First-principles data

compound, symmetry, case, functional, remark, electron effective mass [m_e], measured
Na2BaBr4, Cmcm, -, r2SCAN+rVV10, -, 0.68, -
KNaAl2O(AsO4)2, Pnma, -, r²SCAN, -, 0.49, -
CdI3, C2, (100)-plane biaxial strain: +2.4%, rev-vdW-DF2, -, 0.76, -
CsSbTeO6, P312, -, r²SCAN, -, 0.54, -
chalcopyrite CuInTe2, -, -, r2SCAN+rVV10, -, 0.07, "electron mass = 0.155 m_e (density-of-states, n-type, carrier concentration vs temperature)"
Al3GaO4, C2, -, r2SCAN+D3(BJ)-ATM, doubtful, 0.84, -
Li5V2N5, C2/m, -, r²SCAN, -, 1.40, -
AgCNS, C2/c, -3% uniaxial strain along [100], r²SCAN, -, 0.65, -